First-principles data

Q: What does r²SCAN+rVV10 give for Ni2C [Pnnm]?
A: The unit-cell volume (6 atoms) is 55.51 Å³.

Q: What does r²SCAN+SOC give for Zn2Cu4Y [I4/mmm]?
A: The cell volume V is 202.0 Å³, the number of atoms in the cell is 14 and the volume per atom is 14.43 Å³.

Q: What does r2SCAN give for CaMg2Y3Te3Se3 [Cm]?
A: The volume of the unit cell is 622.9 Å³ and the number of formula units Z is 2.

Task: estimate the PBEsol result for HfAl2PbO6 [R32].
Answer: volume of the conventional unit cell (hexagonal axes, 30 atoms) 312.0 Å³ and volume per atom 10.40 Å³